First-principles data

tantalum oxide Ta2O5 in No. 139 by DFT (LDA) → unit-cell volume 255.3 Å³, number of formula units Z 2
magnesium hafnium titanium nitride Mg3HfTi2N6 in No. 12 by mBEEF → unit-cell volume 243.5 Å³, number of atoms in the cell 24
magnesium manganese selenide MgMnSe2 in No. 8 by DFT-PBE → cell volume V 632.7 Å³, number of formula units Z 6, volume per atom 26.36 Å³
Hf3ZrN4O2 in No. 38 by MACE-MPA-0 (machine-learned potential) → cell volume (20 atoms) 353.4 Å³
LiMg14Sn in Amm2 by DFT-PBEsol → unit-cell volume (Z = 2) 709.9 Å³, volume per atom 22.19 Å³
tetragonal perovskite BaTiO3 by DFT-HSE06 → unit cell volume 64.36 Å³, number of formula units Z 1, volume per atom 12.87 Å³
YScAl in I4mm by DFT-r2SCAN → conventional cell volume 144.4 Å³, number of formula units Z 2
V-Mo-Rh compound V5Mo4Rh in No. 123 by PET-OMAD-S (machine-learned potential) → conventional cell volume (Z = 1) 138.7 Å³
Hg5SeTe4 in I-4 by DFT (LDA) → conventional cell volume (20 atoms) 648.6 Å³
CH4N2O in Pnma by rVV10 → cell volume (32 atoms) 259.5 Å³
Cu-Zn-Al-Ga compound Cu8Zn4Al7Ga in No. 42 by SevenNet-l3i5 (machine-learned potential) → unit cell volume (80 atoms) 1185 Å³
Ag2CdGeSe4 in No. 82 by DFT-r2SCAN → volume of the unit cell (Z = 2) 423.7 Å³, volume per atom 26.48 Å³
zinc-blende LiBr by r2SCANh → unit-cell volume (Z = 4) 199.9 Å³
AuInSn in P42/mmc by HISS → cell volume (Z = 2) 144.7 Å³
yttrium silver carbide Y2AgC in No. 166 by DFT-r2SCAN → unit cell volume (hexagonal axes, 12 atoms) 254.0 Å³
Cd2TeS in No. 115 by DFT-HSE06 → volume of the conventional unit cell (4 atoms) 120.4 Å³
Mg2Hf2Te4IBr3 in No. 156 by r2SCAN+rVV10 → unit-cell volume 360.7 Å³, number of formula units Z 1, volume per atom 30.06 Å³
Li2MoF5 in C2/m by r2SCAN+U → volume of the conventional unit cell (Z = 2) 189.3 Å³
LiSbO2 in No. 129 by mBEEF → conventional cell volume (Z = 2) 109.4 Å³
TiGeTe4 in Cmc21 by r2SCAN+D3(BJ) → volume of the unit cell (Z = 4) 674.9 Å³
Y-Pd-Ga-Al compound YPdGa2Al4 in No. 123 by DFT-r2SCAN → volume of the conventional unit cell (Z = 1) 144.7 Å³
bismuth scandium aluminum telluride BiSc2AlTe5 in No. 156 by r2SCAN+rVV10 → unit-cell volume 847.0 Å³, number of atoms in the cell 27, volume per atom 31.37 Å³
Pu-Tl compound PuTl3 in No. 221 by DFT-HSE06 → volume of the conventional unit cell 108.4 Å³, number of formula units Z 1, volume per atom 27.09 Å³
lanthanum palladium antimonide LaPd2Sb in No. 225 by DFT-HSE06 → cell volume 340.2 Å³, number of atoms in the cell 16, volume per atom 21.26 Å³